Compound; Space group; System; Theory; Remark; Result
Y4ScSe5; I4/m; -; r²SCAN; -; V/N 23 Å³/atom
Mg2SeS; P3m1; 1 + 1 superlattice; PBEsol; -; maximum zone-centre vibrational frequency of the computational cell 331.3 cm-1
MgZnFe4O8; R3m; -; r2SCAN+U; -; E_form -1.9 eV/atom
SrZnBi2; Pnma; -; r2SCAN+rVV10; -; "Zn NQCC (absolute value) 4.28 MHz; highest ν_NQR(Zn) 1.27 MHz"
Ba3P4; Fdd2; holes; r2SCAN+SOC; The undoped crystal's own electrons and holes change the coefficient by 10 μV/K or more up to 10¹⁸ per cm³ at 600 K and up to 10¹⁹ at 900 K, and the second set's often at heavier doping and lower temperature too. Those values, of which some even have their sign reversed, hang on the gap, and on giving electrons and holes the same relaxation time. r2SCAN usually makes a gap too narrow. HSE06 gives these bands a gap of 1.09 eV; "max. power factor/τ (T = 600 K) 16 ×10¹⁰ W/(m K² s); max. power factor/τ (T = 900 K) 22 ×10¹⁰ W/(m K² s)"
CrNpCl6; C2/m; -; r2SCAN+U+rVV10; -; "energy above hull (E_hull) 107 meV/atom; density 4.07 g/cc; formation energy E_f calculated with spin–orbit coupling (SOC) -1.805 eV/atom"
Sr3Pt3Bi4; I-43d; -; r2SCAN+rVV10; -; "modulus of elasticity in shear 15.6 GPa; modulus of elasticity 43.3 GPa; Poisson's coefficient ν 0.39; density 10.2 g/cc; bulk modulus (K) 62.8 GPa; Ranganathan–Ostoja-Starzewski anisotropy index 0.13"
ZrTa4H2S; P4/nmm; -; r²SCAN; -; "density 11.84 g/cc; energy relative to the most stable decomposition products 123 meV/atom; E_coh 6.13 eV/atom; DOS at the Fermi level 0.60 per eV per atom"
TlAgSnF6; P312; -; HSE06; -; computed band gap 4.6 eV
SrCaSiO4; Pnma; -; HSE06; -; computed direct gap Eg^dir 5.83 eV
CdZn4Se4Te; Cm; neutral Se vacancy (site 1 of 4), 30-atom cell; r2SCAN+D3(BJ); -; "net spin magnetic moment per cell 0.000 μB; largest on-site spin moment 0.000 μB"
KHgPdF6; C2; -; r2SCAN shifted to the HSE06 gap; -; "absorption threshold for vertical transitions at α = 1 μm⁻¹ 3.10 eV; computed onset energy in excess of the band gap Eg 0.03 eV; absorption threshold for vertical transitions at α = 10 μm⁻¹ 5.84 eV; direct contribution to the absorption coefficient at 589 nm 0.00 per μm; ideal solar cell efficiency for a 0.5 μm thick absorber with direct absorption only 1.0 %"